First-principles data

Y8P3NSe3 [#166]; DFT (r2SCAN); unscreened free-electron (Drude) plasma energy 2.98 eV; unscreened plasma energy (minimum over polarisation directions) 2.35 eV; lowest plasmon energy 16.23 eV; fraction of incident sunlight absorbed by an opaque specimen 59 %; visible transmittance T_vis at a film thickness of 10 nm 64 %; width of the hyperbolic frequency range 0.00 eV
Mn2TaAl [#123]; DFT (r2SCAN); unscreened free-electron (Drude) plasma energy 4.08 eV; unscreened plasma energy (minimum over polarisation directions) 3.73 eV; lowest plasmon energy 18.88 eV; fraction of incident sunlight absorbed by an opaque specimen 46 %; visible transmittance T_vis at a film thickness of 10 nm 25 %; width of the hyperbolic frequency range 0.00 eV
Mg2Ag3Al [#63]; DFT (r2SCAN); unscreened free-electron (Drude) plasma energy 7.12 eV; unscreened plasma energy (minimum over polarisation directions) 6.71 eV; lowest plasmon energy 10.80 eV; plasmonic quality factor −ε1/ε2 at 633 nm 0.19; fraction of incident sunlight absorbed by an opaque specimen 27 %; visible transmittance T_vis at a film thickness of 10 nm 17 %
Sr2Au4Zn2Ga [#139]; DFT (r2SCAN); unscreened free-electron (Drude) plasma energy 6.12 eV; plasmonic quality factor −ε1/ε2 at 633 nm 0.94; fraction of incident sunlight absorbed by an opaque specimen 28 %; visible transmittance T_vis at a film thickness of 10 nm 40 %; width of the hyperbolic frequency range 0.00 eV
Ti2CuGa [#123]; DFT (r2SCAN); unscreened free-electron (Drude) plasma energy 4.35 eV; unscreened plasma energy (minimum over polarisation directions) 3.10 eV; lowest plasmon energy 15.08 eV; fraction of incident sunlight absorbed by an opaque specimen 44 %; visible transmittance T_vis at a film thickness of 10 nm 27 %; width of the hyperbolic frequency range 0.00 eV
Y2Pt2Ga3 [C2/m]; DFT (r2SCAN); unscreened free-electron (Drude) plasma energy 4.00 eV; unscreened plasma energy (minimum over polarisation directions) 2.99 eV; lowest plasmon energy 14.00 eV; plasmonic quality factor −ε1/ε2 at 633 nm 0.25; fraction of incident sunlight absorbed by an opaque specimen 41 %; visible transmittance T_vis at a film thickness of 10 nm 29 %
Hf3Ru2Pt [P4/mmm]; DFT (r2SCAN); unscreened free-electron (Drude) plasma energy 5.10 eV; unscreened plasma energy (minimum over polarisation directions) 4.68 eV; lowest plasmon energy 12.69 eV; plasmonic quality factor −ε1/ε2 at 633 nm 0.09; fraction of incident sunlight absorbed by an opaque specimen 43 %; visible transmittance T_vis at a film thickness of 10 nm 32 %
ZrRu2Si2 [#139]; DFT (r2SCAN); unscreened free-electron (Drude) plasma energy 5.13 eV; unscreened plasma energy (minimum over polarisation directions) 4.50 eV; lowest plasmon energy 18.92 eV; fraction of incident sunlight absorbed by an opaque specimen 46 %; visible transmittance T_vis at a film thickness of 10 nm 31 %; width of the hyperbolic frequency range 0.00 eV
LiBa2Cu3Sb4 [P-4m2]; DFT (r2SCAN); unscreened free-electron (Drude) plasma energy 4.34 eV; unscreened plasma energy (minimum over polarisation directions) 2.18 eV; lowest plasmon energy 12.28 eV; fraction of incident sunlight absorbed by an opaque specimen 52 %; visible transmittance T_vis at a film thickness of 10 nm 45 %; width of the hyperbolic frequency range 0.23 eV
Sc4Pt2Cu3 [P-3m1]; DFT (r2SCAN); unscreened free-electron (Drude) plasma energy 3.62 eV; unscreened plasma energy (minimum over polarisation directions) 3.04 eV; lowest plasmon energy 12.82 eV; plasmonic quality factor −ε1/ε2 at 633 nm 0.60; fraction of incident sunlight absorbed by an opaque specimen 38 %; visible transmittance T_vis at a film thickness of 10 nm 40 %
La8Bi3AsTe4 [R-3m]; r2SCAN+rVV10; unscreened free-electron (Drude) plasma energy 3.24 eV; lowest plasmon energy 1.21 eV; above-plasmon transparency window width 0.15 eV; fraction of incident sunlight absorbed by an opaque specimen 63 %; visible transmittance T_vis at a film thickness of 10 nm 50 %; width of the hyperbolic frequency range 0.00 eV
PtAuGa2 [C2/m]; DFT (r2SCAN); unscreened free-electron (Drude) plasma energy 7.66 eV; unscreened plasma energy (minimum over polarisation directions) 5.26 eV; lowest plasmon energy 12.76 eV; plasmonic quality factor −ε1/ε2 at 633 nm 0.62; fraction of incident sunlight absorbed by an opaque specimen 31 %; visible transmittance T_vis at a film thickness of 10 nm 33 %
La4As3S [#65]; r2SCAN+rVV10; unscreened free-electron (Drude) plasma energy 3.33 eV; lowest plasmon energy 1.05 eV; above-plasmon transparency window width 0.38 eV; fraction of incident sunlight absorbed by an opaque specimen 67 %; visible transmittance T_vis at a film thickness of 10 nm 49 %; width of the hyperbolic frequency range 0.00 eV
Zr6CoZn [#139]; DFT (r2SCAN); unscreened free-electron (Drude) plasma energy 3.50 eV; unscreened plasma energy (minimum over polarisation directions) 2.57 eV; lowest plasmon energy 16.30 eV; plasmonic quality factor −ε1/ε2 at 633 nm 0.19; fraction of incident sunlight absorbed by an opaque specimen 39 %; visible transmittance T_vis at a film thickness of 10 nm 23 %
CaCu5In2 [#71]; DFT (r2SCAN); unscreened free-electron (Drude) plasma energy 6.14 eV; unscreened plasma energy (minimum over polarisation directions) 5.99 eV; lowest plasmon energy 11.13 eV; plasmonic quality factor −ε1/ε2 at 633 nm 1.6; fraction of incident sunlight absorbed by an opaque specimen 23 %; visible transmittance T_vis at a film thickness of 10 nm 39 %
Sc2MgRh4Zn [#166]; DFT (r2SCAN); unscreened free-electron (Drude) plasma energy 5.19 eV; lowest plasmon energy 12.21 eV; plasmonic quality factor −ε1/ε2 at 633 nm 0.36; fraction of incident sunlight absorbed by an opaque specimen 41 %; visible transmittance T_vis at a film thickness of 10 nm 31 %; width of the hyperbolic frequency range 0.00 eV